Calculated properties

Crystal; Symmetry; Functional; Magnetization due to electron spin [T]
MoCoNi4; C2/m; r2SCAN with spin–orbit coupling; 0.56